{"formula": "Ga3AlAs4", "sg": "P3m1", "xc": "DFT-PBE", "unit-cell volume [Å³]": 189.6, "number of formula units Z": 1, "volume per atom [Å³]": 23.70}
{"formula": "TaCuZn2", "sg": "Cmmm, No. 65", "xc": "DFT (r2SCAN)", "unit-cell volume [Å³]": 112.7, "number of atoms in the cell": 8, "volume per atom [Å³]": 14.09}